First-principles data

GGA-PBE predicts that ordered Sn0.25Si0.75O2 (#5) has a conventional cell volume of 350.4 Å³ and a number of atoms in the cell of 24. HSE06 hybrid DFT gives Al9Y3N2 (P-3m1) a conventional cell volume of 258.8 Å³, a number of formula units Z of 1 and a volume per atom of 18.48 Å³. r2SCAN meta-GGA predicts that RbNaV2O6 (P-4) has a conventional cell volume of 423.2 Å³ and a number of formula units Z of 2. r2SCAN meta-GGA predicts that Co2Be (I4/mcm) has a conventional cell volume (12 atoms) of 113.3 Å³. GGA-PBEsol predicts that CaCsCl3 (#127) has a conventional cell volume of 306.2 Å³ and a number of atoms in the cell of 10. r2SCAN meta-GGA gives Ga5MnSc6 (#71) a conventional cell volume of 431.9 Å³ and a number of atoms in the cell of 24. GGA-PBEsol gives Sr2OF2 (#65) a conventional cell volume of 167.5 Å³, a number of formula units Z of 2 and a volume per atom of 16.75 Å³. MACE-MPA-0 (machine-learned potential) predicts that Pd3HfSi5 (#44) has a conventional cell volume of 310.8 Å³ and a number of atoms in the cell of 18. AM05 gives VLi3S3Se (#160) a conventional cell volume (hexagonal axes) of 656.6 Å³, a number of atoms in the cell of 24 and a volume per atom of 27.36 Å³. r2SCAN meta-GGA gives W3NbC4 (#42) a conventional cell volume of 341.8 Å³ and a number of formula units Z of 4. MACE-MPA-0 (machine-learned potential) gives NaMnO2 (P2/c) a conventional cell volume (8 atoms) of 91.72 Å³. HSE06 hybrid DFT gives ordered AuMg0.5Zn0.5 (#123) a conventional cell volume of 66.90 Å³, a number of atoms in the cell of 4 and a volume per atom of 16.72 Å³.